Simulation summary

SnSiS4 (I-4) by r²SCAN -> volume 25.5 Å³/atom
Sn3AsSe2 (I4/mmm, tetragonal) by r2SCAN+rVV10 -> volume 25.6 Å³/atom
Sc2Zr3C4 (C2/m) by r²SCAN -> volume 14.6 Å³/atom
InGa3N3As (Cm, monoclinic) by PET-OMAD-S (machine-learned potential) -> volume 14.6 Å³/atom